Computed values

GaIrTiZn [F-43m, #216]
functional: LDA
volume of the conventional unit cell (Z = 4): 222.1 Å³

Ga3ZnTi2 [R-3m, #166]
functional: rev-vdW-DF2
cell volume V (hexagonal axes): 273.0 Å³
number of formula units Z: 3

Ti2Mn2La2O11 [Cm, #8]
functional: r2SCAN
conventional cell volume: 391.3 Å³
number of formula units Z: 2

Na2YCO3F3 [Pbca, #61]
functional: r2SCAN
unit cell volume (80 atoms): 960.0 Å³

InCu5 [C2/m, #12]
functional: HSE06
conventional cell volume (Z = 2): 162.9 Å³

Ca3ZnCd3 [Imm2]
functional: r2SCAN
conventional cell volume (14 atoms): 378.3 Å³
volume per atom: 27.02 Å³

Ga2CuAsTe2 [I-4m2, #119]
functional: HSE06
unit cell volume (Z = 2): 311.8 Å³
volume per atom: 25.98 Å³

Fe5Co4Pt [P4/mmm]
functional: EAM (force field)
remark: doubtful: it relaxed to a cell whose proportions differ from the given one's by over 8%
unit-cell volume (Z = 1): 114.8 Å³
volume per atom: 11.48 Å³

MgLi2F4 [R-3m, #166]
functional: r2SCAN+rVV10
volume of the conventional unit cell (hexagonal axes, Z = 3): 233.3 Å³

FePTe3 [C2/m, #12]
functional: rev-vdW-DF2
unit cell volume: 486.3 Å³
number of atoms in the cell: 20

Bi2Ge2O7 [C2/m]
functional: SevenNet-l3i5 (machine-learned potential)
cell volume: 340.8 Å³
number of atoms in the cell: 22
volume per atom: 15.49 Å³

Fe8Y2SiGe [Immm, #71]
functional: PBEsol
volume of the conventional unit cell (24 atoms): 329.4 Å³